Simulation summary

formula & space group & method & remark & highest-frequency Γ mode without LO–TO splitting [1/cm] \\
\hline
AgRbK₂OI₂ & I4mm, #107 & N12 & without LO-TO splitting & 478 \\
RbBrF₂ & P6₃/mmc, #194 & GGA-PBEsol & without LO-TO splitting & 507 \\
MnZnSe₂ & R-3m, #166 & MACE-MPA-0 (machine-learned potential) & not the ground state; without LO-TO splitting & 179 \\
Cr₃NbV₂N₆ & P3m1, #156 & PET-OMat-S (machine-learned potential) & without LO-TO splitting & 589 \\